Calculated properties

Within r2SCAN, the barium lutetium molybdenum oxide Ba3Lu2MoO9 [No. 164] is found to have a Vzz(Lu) of 0.086 ×10²¹ V/m², a quadrupole asymmetry parameter for lutetium of 0.00, a size of the Lu NMR quadrupolar coupling CQ of 7.27 MHz, a highest nuclear quadrupole resonance frequency of lutetium of 1.56 MHz, a Vzz(Mo) of 1.45 ×10²¹ V/m² and a quadrupole asymmetry parameter for molybdenum of 0.00.

An isolated sheet of CuAsF5 [No. 15] (1-layer slab) was studied in HSE06+D3 (remark: not the ground state), where its cleaving energy equals 0.2 J/m^2.

Within r2SCAN+U shifted to the HSE06 gap, K2Co3O6 [C2] is found to have a refractive index at 589 nm normal to the ab plane of 2.12, a principal refractive index at 589 nm (26° from b) of 2.58 and an index of refraction at 26° to the a-axis for a wavelength of 589 nm of 2.60.

A vacancy on the Ge sublattice in zinc-blende GeSi was studied in r2SCAN with HSE06 band edges, where its unpaired electron count at charge 0 equals 0.00, its unpaired electron count at charge -1 equals 1 and its unpaired electron count at charge -2 equals 0.00.

the SrRhTeO6(0001) surface [No. 149] (half a plane of Sr termination above 3 O) was studied in r2SCAN, where its magnetization integrated within the sphere around each topmost Rh atom equals 0.49 μ_B.

V6MoRh intermetallic [No. 65] was studied in r2SCAN, where its N(EF) equals 0.76 per eV per atom.

Within r2SCAN, YSiB [No. 187] is found to have a partial DOS of Y 4d states at EF per eV and Y atom of 0.23, a partial DOS of Si 3p states at EF per eV and Si atom of 0.076 and a partial DOS of B 2p states at EF per eV and B atom of 0.10.

Within r2SCAN, Ba3Cd9In2 intermetallic [No. 71] is found to have a crystal elongation from the Wulff construction of 1.05, a flatness of the Wulff construction of 1.029, an area fraction of the dominant facet family in the Wulff shape of 35 %, an average surface energy γ_avg of the Wulff particle of 0.58 J/m^2, a formation energy E_f of 5 nm NPs of -0.207 eV atom⁻¹ and a Wulff shape sphericity Ψ of 0.96.

the hafnium zirconium nitride HfZrN2 [No. 166] was studied in phonons alone in PBEsol, at 300 K, where its electron mean free path at 300 K equals 6.0 nm.

the strontium calcium fluoride SrCaF4 [No. 141] was studied in r2SCAN, where its energy above the convex hull equals 14 meV per atom, its energy of cohesion equals 5.46 eV atom⁻¹ and its mass per unit volume equals 3.82 g/cm³.

Sn2SiGe5 [No. 8] was studied in HSE06, where its mixing energy relative to SnSi3 and SnGe3 in the Cm structure equals -0.904 meV per atom.

Within r2SCAN, CaMg3Zn3 intermetallic [No. 176] is found to have a stiffness matrix element C11 of 45.6 GPa, a stiffness matrix element C12 of 30.2 GPa, a stiffness matrix element C13 of 37.6 GPa, a stiffness matrix element C33 of 99.1 GPa and a stiffness matrix element C44 of 27.6 GPa.

Within r2SCAN, Mg2Fe3Si3N8 [No. 5] (remark: the magnetic order is undecided) is found to have a net spin moment of 0.2 μB/atom.

Within HSE06, an Y dopant on a Hf site in amorphous hafnium-silicon-oxygen (16.7 at.% Hf, 16.7 at.% Si and 66.7 at.% O) (mean of the individual site values) (remark: this method failed its lab check; a learned potential made the glass; the carrier often lies away from the defect) is found to have a (−/0) level relative to the valence band maximum of 1.24 eV and a (−/0) level's depth below the conduction band minimum of 4.70 eV.

Within r2SCAN+rVV10, the (0001) surface of CuGeAsTe [R3m] (ending in As over Ge) is found to have a workfunction of 4.8 eV.

Within r2SCAN, In(NO3)3 [No. 9] is found to have a powder SHG coefficient of 1.43 pm/V, a d_max for E(2ω) ∥ E(ω) of 2.93 pm/V and a Miller coefficient of 0.627 pm/V.

C11H8Cl2N2O2 [No. 2] was studied in r2SCAN+rVV10, where its energy spacing of the two uppermost valence bands equals 0.09 eV.

the lithium tantalum oxide LiTaO3 [No. 99] was studied in r2SCAN, where its size of the Ta NMR quadrupolar coupling CQ equals 81.6 MHz and its highest nuclear quadrupole resonance frequency of tantalum equals 17.5 MHz.

Y2NiRh intermetallic [No. 11] was studied in r2SCAN, where its width of the hyperbolic frequency range equals 0.00 eV and its ⟨ε2^inter⟩ (800–2500 nm) equals 25.

Within r2SCAN+rVV10, Ba2Cu2NpSe5 [C2/m] is found to have a Cu–Se nearest-neighbor distance of 2.43 Å, a Np–Se nearest-neighbor distance of 2.80 Å and a Ba–Se nearest-neighbor distance of 3.18 Å.

CaZnGeO4 [No. 63] (at 600 kelvin) was studied in r2SCAN, where its median phonon MFP for thermal transport equals 15 nm, its median group velocity of heat-carrying phonons equals 3.3 km s⁻¹ and its τ_median of heat-conducting phonons equals 4.2 ps.

Within HSE06+SOC, Al0.4375Ga0.5625P/AlAs0.0625P0.9375 on GaP(001) is found to have a conduction band offset (AlAs0.0625P0.9375 relative to Al0.4375Ga0.5625P) of -0.355 eV, a valence band offset (Al0.4375Ga0.5625P relative to AlAs0.0625P0.9375) of 0.275 eV, a computed energy gap of Al0.4375Ga0.5625P of 2.216 eV and a computed energy gap of AlAs0.0625P0.9375 of 2.135 eV.

the bismuth selenide BiSe2 [No. 12] was studied in HSE06+D3, where its computed E_gap equals 1.1 eV.

Mg7Mn intermetallic [No. 187] was studied in r2SCAN, where its cell volume per atom equals 21 A^3/atom.

Within r2SCAN, TiVGeC [P-3m1] is found to have a size of the V NMR quadrupolar coupling CQ of 0.752 MHz, a highest nuclear quadrupole resonance frequency of vanadium of 0.161 MHz, a Vzz(Ge) of -19.4 ×10²¹ V/m², a quadrupole asymmetry parameter for germanium of 0.00, a size of the Ge NMR quadrupolar coupling CQ of 91.9 MHz and a highest nuclear quadrupole resonance frequency of germanium of 15.3 MHz.

A sheet of Bi2S2Se [R-3m] (1 layer) was studied in TASK, where its E_vac − E_VBM equals 6.7 eV.

the scandium zirconium nitride ScZr2N2 [No. 71] was studied in r2SCAN, where its optical reflectivity R at 450 nm equals 48 %, its optical reflectivity R at 550 nm equals 41 %, its optical reflectivity R at 633 nm equals 40 % and its optical reflectivity R at 650 nm equals 42 %.

Within r2SCAN, the titanium zirconium oxide Ti2Zr2O [No. 123] is found to have a cell volume per atom of 17 A^3/atom.

BaRh5As3 [Cmcm] was studied in r2SCAN, where its minimum over directions of the r2SCAN phonon-limited resistivity ρ at 300 K equals 83.27 μΩ·cm.

the strontium gold fluoride SrAu2F8 [No. 97] was studied in r2SCAN (remark: signs depend on the cell's orientation), where its piezoelectric tensor component e14 equals 0.01 C/m2.

Sc4FeSeS2 [No. 10] was studied in SevenNet-l3i5 (machine-learned potential), where its bulk modulus B0 equals 79 GPa.

the c-BN(110)–Nb4N5 interface was studied in r2SCAN, where its areal energy density of the interface equals 3.76 J/m^2.